With r2SCAN, we obtain for V2CrRh9 (P4/mmm) a mass density of 11.09 g/cm³, a mean nearest-neighbour distance of 2.651 Å, a unit-cell edge length a of 3.778 Å, a lattice parameter c of 11.33 Å and an avg. NN distance at the Rh site (12 neighbors) of 2.671 Å.
Calculations on Mg2MnTa2O8 (C2/c) with HSE06 yield a calculated band gap of 4.4 eV.
With r²SCAN+rVV10, we obtain for LaS2Br2 (C2/m) a formation enthalpy of -1.5 eV atom⁻¹.
With LDA, we obtain for PdCu2Li2 (R-3m) (same cell size and shape as PdCu2Zn2) a density of states N(E) averaged over approximately E_F ± 0.2 eV of 0.260 states/eV per atom.
With r2SCAN, we obtain for In2Al3N5 (R-3m) (2.5 GPa) a wavenumber of the lowest-lying optical phonon at the Brillouin zone centre (negative if imaginary) of 93.34 1/cm, a mean phonon thermal conductivity κ_ph at a temperature of 300 K of 13.21 W m-1 K-1, an in-plane (⊥ c) lattice thermal conductivity at 300 K of 14.65 W m-1 K-1, a c-axis κ_lat at 300 K of 10.32 W m-1 K-1 and a directionally averaged lattice thermal conductivity at 300 K without isotope scattering of 13.23 W m-1 K-1.
Calculations on YMg9Pd2 (I41/amd) with r2SCAN yield an average volume of yttrium atoms by Bader partitioning of 23.2 Å^3, an average volume of magnesium atoms by Bader partitioning of 11.3 Å^3 and an average volume of palladium atoms by Bader partitioning of 55.6 Å^3.
Calculations on a fluorine self-interstitial in silver hexafluoroantimonate (AgSbF6) (Ia-3) with r²SCAN with HSE06 band edges (remark: further charges may be stable; From another starting structure this defect rearranged the whole cell, so a lower form exists, its energies are upper limits, and its levels may be wrong) yield a zero-phonon line (ZPL) for electron capture at q = 0 of 1.94 eV, a relaxation energy for electron capture in charge state 0 of 1.31 eV, a mean phonon energy of the q → q − 1 electron-capture transition with q = 0 of 46 meV and a configuration-coordinate crossing-point barrier for electron capture by the 0 charge state of 0.08 eV.
Calculations on the Al2BiAs (110) surface (I-42d) (Al termination above BiAs) with r²SCAN+rVV10 yield an E_CBM − E_SS (lowest unoccupied surface state) of 0.38 eV and a mean in-plane tensile surface stress of 0.6 N/m.